DFT results

* BaIn11Ga [C2/m]: DFT-r2SCAN volume per atom 27.5 A^3/atom
* RhVNb6 [Pm-3, No. 200]: DFT-r2SCAN volume-normalised absorption cross-section of a small spherical particle in water over 400–700 nm 10 μm²/μm³, volume-normalised absorption cross-section of a small spherical particle in water over 700–1350 nm 2.8 μm²/μm³
* Sr7GeN6 [Pbcn, No. 60], point defect Sb_{Ge}, in equilibrium with the phases into which the crystal would decompose: r²SCAN with HSE06 band edges formation energy with the Fermi level at midgap 2.82 eV
* Al2BiSe4 [P4/nnc, No. 126], point defect S_{Se}: r²SCAN+rVV10 with HSE06 band edges number of unpaired spins in charge state +1 1, number of unpaired spins in charge state 0 0.00
* PtPdRh8 [P4/m, No. 83]: DFT-PBEsol lowest zone-centre optic mode frequency (negative when imaginary) 133.9 cm⁻¹
* Pd13Ge2 [P-1, No. 2]: r²SCAN+rVV10 ratio of the second-largest to the largest principal plasma energy 0.95, solar absorptance of a flat surface 32 %, visible light transmittance of a film 10 nm thick 25 %, −ε_1/ε_2 at 633 nm 0.55, reflectivity at 633 nm 65 %, reflectivity difference ΔR between polarisations at λ = 633 nm 3 points
* TiVWMo3 [P21/m]: DFT-r2SCAN nearest-neighbour V–Mo distance 2.65 angstrom, nearest-neighbour spacing d(Mo–Mo) 2.66 angstrom, nearest-neighbour W–Mo distance 2.68 angstrom, nearest-neighbour Ti–Mo distance 2.73 angstrom
* MnP4O11 [P-1, No. 2]: DFT-HSE06 computed band-gap energy 5.24 eV
* Cs2GeCl5I [I4mm], +1.5% biaxial strain in the (110) plane: DFT-r2SCAN strain energy 0.787 meV/atom, mean in-plane stress σ_∥ (positive = tensile) 0.242 GPa
* Ga6Pt7Sc4 [Im-3m, No. 229]: DFT-r2SCAN unscreened plasma energy of the conduction electrons 2.95 eV, ħω of the lowest plasmon 14.71 eV, solar absorptance at zero transmittance 48 %, visible light transmittance of a 10 nm film 25 %, ⟨ε_2^inter⟩ (800–2500 nm) 23
* TiHTeI [R3m, No. 160]: r²SCAN+rVV10 splitting of the top two valence bands 0.24 eV
* FeSc3B7 [Cmcm, No. 63]: DFT-r2SCAN mean Bader effective charge Q_B of Sc 1.59 e, mean Bader effective charge Q_B of Fe 0.37 e, mean Bader effective charge Q_B of B -0.74 e
* Ir2RuNi [Pmmm, No. 47]: DFT-r2SCAN volume per atom 13.2 A^3/atom
* Pt3Cu4Au [I4/mmm]: DFT-r2SCAN computed electronic band gap E_g with SOC included 0.00 eV
* TiCuPSe5 [P-1, No. 2], point defect Cu_{i}, in the growth that favours it most: r²SCAN+rVV10 with HSE06 band edges formation energy with the Fermi level at midgap 0.48 eV
* Ga13Ta5 [Cmmm, No. 65]: DFT-r2SCAN ⟨ε_2^inter⟩ (800–2500 nm) 18
* Cd2Ba5Sb4O2 [C2/m, No. 12], n-type carriers: r²SCAN with spin–orbit coupling (remark: The undoped crystal's own electrons and holes change the coefficient by 10 μV/K or more up to 10¹⁸ per cm³ at 300 K, up to 10¹⁹ at 600 K and up to 10²⁰ at 900 K, and the second set's often at heavier doping and lower temperature too. Those values hang on the gap, and on giving electrons and holes the same relaxation time. r2SCAN usually makes a gap too narrow. HSE06 gives these bands a gap of 0.37 eV) Seebeck coefficient (1e+18 cm⁻³ doping, 900 K) -92 uV/K, Seebeck coefficient (1e+19 cm⁻³ doping, 900 K) -112 uV/K, Seebeck coefficient (1e+20 cm⁻³ doping, 900 K) -152 uV/K
* Cu2Ba3Cs2Sb2S10 [C2/m, No. 12], point defect F_{S}, site 8j at 0.17 0.26 0.23, in the growth that favours it most: r²SCAN+rVV10 with HSE06 band edges formation energy with the Fermi level at midgap 1.08 eV
* AgMgBr4 [P-1]: r²SCAN+rVV10 area-normalized exfoliation energy 12.4 meV Å⁻², exfoliation energy E_exf 54 meV/atom, monolayer IP 6.84 eV, electron affinity E_EA of the free-standing monolayer 6.43 eV
* YPd2Al [P63/mmc]: DFT-HSE06 lowest zone-centre optic mode frequency (negative when imaginary) 73.39 cm⁻¹
* zinc-blende InP [F-43m], Cd on In's site next to N on P's site: DFT-HSE06 binding energy E_b for Cd_{In}^{-} + N_{P}^{0} -> (Cd_{In}–N_{P})^{-} (energy cost of separating the pair) 0.11 eV
* Ga4ScZr [P6/mmm, No. 191]: WC (remark: doubtful: it includes the strain energy of another functional's geometry) formation energy -0.56 eV/atom
* SnCuTb3S7 [P6_3, No. 173]: DFT-r2SCAN (remark: without LO-TO splitting) highest-frequency Γ mode without LO–TO splitting 388 cm⁻¹
* Pt5Zn2 [Ibam]: DFT-r2SCAN magnetization M 0.00 μB per atom
* Al2Au2AgY [P-3m1, No. 164]: DFT-r2SCAN imaginary part of the interband dielectric function at 0.5 eV 58, imaginary part of the interband dielectric function at 0.75 eV 50, imaginary part of the interband dielectric function at 1 eV 27, imaginary part of the interband dielectric function at 1.25 eV 18, imaginary part of the interband dielectric function at 1.5 eV 19, imaginary part of the interband dielectric function at 2 eV 11
* InZn2AgS4 [I-42m, No. 121], point defect V_{Ag}: DFT-HSE06 (0/-) CTL above the VBM 0.12 eV, (0/-) CTL below the CBM 2.06 eV
* Pt3Ni2 [P-1, No. 2]: DFT-r2SCAN avg. Bader vol. (Ni) 10.2 Å^3, avg. Bader vol. (Pt) 16.0 Å^3
* Al24AgTi7 [P4/mmm, No. 123]: DFT-r2SCAN magnetization M 0.00 μB per atom
* MoMn2MgO6 [P2_1, No. 4]: r²SCAN+U magnetization M 0.00 μB per atom
* WCuBa2O6 [I4/mmm, No. 139]: r²SCAN shifted to the HSE06 gap direct absorption onset at α = 1 μm⁻¹ 3.82 eV, computed blueshift of the absorption onset from the bandgap 0.11 eV, direct absorption onset at α = 10 μm⁻¹ 4.18 eV, optical absorption coefficient for vertical transitions at a wavelength of 589 nm 0.00 per μm, ideal PCE at 0.5 μm absorber thickness (direct transitions only) 0.2 %
* Ti2Pd3Au3 [R32]: DFT-r2SCAN titanium 3d occupation number per atom 2.8, DOS-weighted average of E − E_F over occupied Ti 3d states -2.01 eV, palladium 4d occupation number per atom 9.3, DOS-weighted average of E − E_F over occupied Pd 4d states -2.87 eV, gold 5d occupation number per atom 9.6, DOS-weighted average of E − E_F over occupied Au 5d states -4.85 eV
* InAuAgLa [F-43m, No. 216]: DFT-r2SCAN modulus of elasticity in shear 18.0 GPa, E 50.2 GPa, Poisson ratio 0.39, calculated density 9.97 g/cm³, incompressibility K 79.0 GPa, universal anisotropy factor A_U 0.02